Simulation summary

Crystal  Space group  Theory  Result
Bi3Nb4Rh4Sb  #215  r2SCAN+rVV10  unit cell volume (12 atoms) 245.7 Å³
Br8Cd3K2  #166  r2SCAN+rVV10  unit cell volume (hexagonal axes, 39 atoms) 1280 Å³; volume per atom 32.83 Å³
Cs2PSe5  #2  r2SCAN+rVV10  unit cell volume (Z = 2) 553.9 Å³; volume per atom 34.62 Å³
Co6Fe  #166  PET-OMat-S (machine-learned potential)  unit cell volume (hexagonal axes, 21 atoms) 230.9 Å³
Al2ZnZr  #123  SCAN  unit cell volume 66.17 Å³; number of atoms in the cell 4; volume per atom 16.54 Å³
Co2ScTl  #51  GGA-PBEsol  unit cell volume (Z = 2) 129.9 Å³
BiBr6Cs3  #225  r2SCAN meta-GGA  unit cell volume 1923 Å³; number of atoms in the cell 40; volume per atom 48.06 Å³
CdCsP  #129  r2SCAN+rVV10  unit cell volume (6 atoms) 174.2 Å³
Al5InN6  #164  SevenNet-0 (machine-learned potential)  unit cell volume 108.5 Å³; number of atoms in the cell 12
CaTl3  #221  r2SCAN meta-GGA  unit cell volume 112.1 Å³; number of formula units Z 1
Tl2CoP2O7  P-421m  PBE+U  unit cell volume (24 atoms) 398.6 Å³
Cd2ZnS3  C2  GGA-PBEsol  unit cell volume (Z = 4) 543.8 Å³
Cs5Fe3Ni2O10  #9  r2SCAN+U  unit cell volume 1444 Å³; number of atoms in the cell 80
C14H10Br3N5O4  #2  r2SCAN+rVV10  unit cell volume (Z = 2) 864.0 Å³
BiLaTeYb  #216  r2SCAN+rVV10  unit cell volume (64 atoms) 2132 Å³
Ga3AlAs4  Pmm2  GGA-PBEsol  unit cell volume 182.2 Å³; number of formula units Z 1